Computed values

Formula; Space group; Case; Functional; Remark; Result
MgZnSe2; Pmc2_1; -; hybrid DFT (HSE06); -; "high-frequency relative permittivity 5.02; index of refraction 2.24; n_max − n_min 0.030; reflectivity below the band gap 0.146; electronic contribution to the polarizability 13.3 Å³ per formula unit"
Y0.7Ga0.3O1.5/Ge heterojunction; -; -; r2SCAN with hybrid band edges; "a learned potential made the glass; this method failed its lab check"; "conduction band offset (barrier for electrons) 1.991 eV; valence band offset (barrier for holes) 2.923 eV"
Ag2Mn(BO3)2; R-3; -; r2SCAN+U; -; "max. phonon frequency 1307 cm-1; highest zone-centre LO frequency 1267 cm-1; first moment of the normalized phonon density of states 472 cm-1; Debye characteristic temperature from the first moment of the phonon spectrum 906 K; maximum phonon gap 210 cm-1; E_ZPE 87.8 meV per atom"
LiSbF6; R-3; Li vacancy, in the growth that favours it most; r2SCAN with HSE06 band edges; further charges may be stable; "ΔEf(q = +1) with the Fermi energy at the VBM 1.70 eV; ΔEf(q = 0) with the Fermi energy at the VBM 1.13 eV; ΔEf(q = -1) with the Fermi energy at the VBM 4.00 eV"
C2H6K3O8P; P-1; (010) surface plane, terminated by half a layer of K over H; r2SCAN+rVV10; -; surface relaxation Δz of the outer K atoms (relative to the slab center, outward positive) -0.29 Å
CdAl2Se4; Fd-3m; -; DFT (r2SCAN); -; "avg. Bader vol. (Cd) 21.7 Å3; avg. Bader vol. (Al) 5.7 Å3; avg. Bader vol. (Se) 31.8 Å3"
ordered Hf0.5Zr0.5S1.5Se0.5; Pm; +1% [001] uniaxial strain; rVV10; -; lowest optical-branch frequency at the BZ center (negative for an imaginary mode) 57.59 cm-1
HfZr2B6; P6/mmm; substitutional Ta impurity at the Zr site, 1 of 12 replaced; DFT (r2SCAN); -; "unit cell dimension a 5.458 Å; c lattice constant 3.514 Å; ⟨d⟩ from the doped site to its 12 NNs 2.512 Å; volumetric strain based on volume per atom -0.743 %"
Pd3BiP; Pnma; -; DFT (r2SCAN); -; "interband contribution to ε2 at 3 eV 15; interband contribution to ε2 at 5 eV 7.7"
HfPd2Au4; C2/m; -; DFT (r2SCAN); -; "magnitude of e²qQ/h at the Pd site 90.5 MHz; highest-frequency Pd NQR line 27.0 MHz"
MgSnP2; I-42d; (103) surface plane; r2SCAN+rVV10; -; surface formation energy 0.97 J m⁻²
amorphous Si70Mg30 oxide; -; -; hybrid DFT (HSE06); a learned potential made the glass; calculated electronic band gap taking tail states into account 5.504 eV
GaNbO4; I-4; +2% uniaxial strain along [110]; DFT (r2SCAN); -; "lowest optical-branch frequency at the BZ center (negative for an imaginary mode) 16.97 cm-1; mean clamped-ion dielectric constant 2.352; polarization-averaged long-wavelength refractive index 1.534"
Li2BaAsP; I4mm; -; PET-OMat-S (machine-learned potential); -; ΔHf -0.86 eV atom⁻¹
Y2FeB; R3m; -; DFT (r2SCAN); -; site-averaged Fe spin moment (incl. induced contributions) 1.07 μB
Sr2AgGaN; P21/m; -; DFT (r2SCAN); -; "ωp 3.06 eV; rms Fermi velocity ⟨v_F²⟩^(1/2) 4.46 ×10⁵ m/s; product of electrical resistivity ρ and carrier mean free path λ 25.5 ×10⁻¹⁶ Ω m²; plasma frequency along the direction where it is lowest 1.72 eV; maximum Drude plasma frequency 4.36 eV; ρλ product along the best axis 14.1 ×10⁻¹⁶ Ω m²"